Calculated properties

vanadium aluminum carbide V2AlC (R3m) by DFT-r2SCAN → root mean square electron velocity on the Fermi surface 0.34 ×10⁶ m/s, electron–phonon coupling-weighted log-average phonon energy ħω_log 32 meV, ħω̄_2 42 meV, electron-phonon coupling constant λ times mean square phonon energy 680 meV², median phonon energy weighted by α²F(ω)/ω 32 meV, phonon cutoff energy 90 meV
bismuth iron titanium oxide Bi7Fe3Ti3O21 (Cm) by r²SCAN+U → absolute value of the spin moment μ_S at the Fe site (SOC included) 3.87 Bohr magnetons
TiPtSi (F-43m) by DFT-r2SCAN (remark: signs depend on the cell's orientation) → piezoelectric strain coefficient d14 3.0 pC/N
MgPt2Ga intermetallic (Fm-3m) by MS1 → electronic density of states near the Fermi level (within about 0.2 eV) 0.439 states/eV per atom, ⟨v_F⟩ 7.727 10⁵ m/s
SiO2 (Cc) by DFT-r2SCAN → largest linear electro-optic coefficient 0.65 pm/V, maximum n³r 2.03 pm/V, maximum n³r/ε with ε along the applied field 0.54 pm/V
Y2RuZnC (P4/mmm) by AM05 → electronic density of states near the Fermi level (within about 0.2 eV) 0.320 states/eV per atom
Ca2PdCuSb2 (P-6m2) by DFT-r2SCAN → bulk modulus 59 GPa
Ge3Te4 (R-3m) by optB86b-vdW → heat of formation -0.06 eV/atom